cubic elemental manganese (Fm-3m)
functional: PBEsol
conventional cell volume: 41.41 Å³
number of atoms in the cell: 4

cubic Ca6BiSiN2 (Fm-3m)
functional: PBEsol
conventional cell volume (Z = 4): 880.1 Å³

monoclinic Pb2MgZn3S6 (Pm)
functional: PBEsol
conventional cell volume: 270.8 Å³
number of formula units Z: 1
volume per atom: 22.56 Å³

trigonal SnMoSe4 (P-3m1)
functional: PBE+D3(BJ)
conventional cell volume: 264.5 Å³
number of atoms in the cell: 12

orthorhombic Na2LiN3O6 (Imm2)
functional: PBE+D3(BJ)
conventional cell volume: 299.1 Å³
number of formula units Z: 2

cubic La3EuPo4 (Pm-3m)
functional: r2SCAN
conventional cell volume: 295.0 Å³
number of atoms in the cell: 8
volume per atom: 36.88 Å³

rhombohedral Ba2AuAs (R3m)
functional: r2SCAN
conventional cell volume (hexagonal axes): 458.1 Å³
number of atoms in the cell: 12
volume per atom: 38.17 Å³

monoclinic CsPbBi (C2/c)
functional: r2SCAN
conventional cell volume: 1427 Å³
number of atoms in the cell: 24

cubic elemental lead (Im-3m)
functional: r2SCAN
conventional cell volume (2 atoms): 61.67 Å³
volume per atom: 30.83 Å³

orthorhombic thallous tungstate (Fddd)
functional: r2SCAN+rVV10
conventional cell volume (56 atoms): 1124 Å³

Be2CdZnSe4 (R3m)
functional: PET-MAD-S 1.6 (machine-learned potential)
conventional cell volume (hexagonal axes): 510.0 Å³
number of formula units Z: 3

tetragonal BaRhPtGe2 (I-4m2)
functional: r2SCAN
conventional cell volume: 220.0 Å³
number of atoms in the cell: 10
volume per atom: 22.00 Å³

tetragonal SrFe4C3 (P4/mmm)
functional: PBEsol
conventional cell volume: 88.08 Å³
number of atoms in the cell: 8

monoclinic C2H6Cd (P2_1/c)
functional: r2SCAN+D3(BJ)
conventional cell volume: 359.7 Å³
number of atoms in the cell: 36
volume per atom: 9.991 Å³

orthorhombic Ti4Ru3Cu (Pmmm)
functional: r2SCAN
conventional cell volume (8 atoms): 115.4 Å³

trigonal Ti5Nb4Pt6B18 (P-3m1)
functional: r2SCAN
conventional cell volume (33 atoms): 338.9 Å³

rocksalt indium monoarsenide (Fm-3m)
functional: r2SCAN
conventional cell volume: 183.6 Å³
number of atoms in the cell: 8
volume per atom: 22.95 Å³

triclinic Bi3Ge5BPoO18 (P1)
functional: r2SCANh
conventional cell volume: 395.1 Å³
number of atoms in the cell: 28

trigonal Co4CuC4 (P-3m1)
functional: r2SCAN
conventional cell volume (Z = 6): 541.1 Å³
volume per atom: 10.02 Å³

tetragonal calcium dicarbide (I4/mmm)
functional: BLYP
conventional cell volume: 100.6 Å³
number of atoms in the cell: 6

CaAcOs2N4 (I4/mmm)
functional: r2SCAN
conventional cell volume: 231.4 Å³
number of atoms in the cell: 16

orthorhombic YAuSnS3 (Cmcm)
functional: r2SCAN
conventional cell volume (24 atoms): 584.9 Å³

cubic VNi2Si (Fm-3m)
functional: PBEsol
conventional cell volume (16 atoms): 180.4 Å³

perovskite barium hafnium sulfide
functional: r2SCAN+rVV10
conventional cell volume: 487.2 Å³
number of formula units Z: 4
volume per atom: 24.36 Å³

monoclinic WMoS3Se (Cm)
functional: PBE+D3(BJ)
conventional cell volume: 430.1 Å³
number of formula units Z: 4
volume per atom: 17.92 Å³

tetragonal NaIn3As2Se2 (P-4m2)
functional: r2SCAN+rVV10
conventional cell volume (Z = 1): 233.8 Å³
volume per atom: 29.22 Å³

hexagonal LiOH·3H2O (P6_3)
functional: r2SCAN+D4
conventional cell volume (Z = 2): 168.5 Å³

hexagonal VWN2 (P6_3/mmc)
functional: PET-OMat-S (machine-learned potential)
conventional cell volume (8 atoms): 75.42 Å³

monoclinic Lu2SSe2 (C2)
functional: HSE06
conventional cell volume (Z = 4): 533.2 Å³

Pb2BiTaO6 (P4/mmm)
functional: PBE
conventional cell volume (10 atoms): 156.7 Å³
volume per atom: 15.67 Å³

tetragonal Y2AgGa (P4/mmm)
functional: MACE-MPA-0 (machine-learned potential)
conventional cell volume: 94.59 Å³
number of formula units Z: 1

Hg3S2Se (C2)
functional: MACE-MPA-0+D3(BJ) (machine-learned potential)
conventional cell volume (12 atoms): 298.0 Å³